Ir2PtAl4 (R-3m) by TM (remark: doubtful: it includes the strain energy of another functional's geometry) => formation energy per atom -0.82 eV atom⁻¹
AgNiAuO4 (Imma) by r²SCAN+U => elastic constant C44 48.0 GPa, elastic constant C55 17.2 GPa, elastic constant C66 17.9 GPa
triclinic NdBO3 by r²SCAN shifted to the HSE06 gap => refractive index at 589 nm in a direction 63° from the a axis 1.77, index of refraction at 589 nm along a principal axis tilted 32° from b 1.85, refractive index at 589 nm in a direction 29° from the a axis 1.88
Ag2BrICl2 (P1) by HISS => mean density of states in a window of roughly ±0.4 eV centred on E_F 0.337 states/eV per atom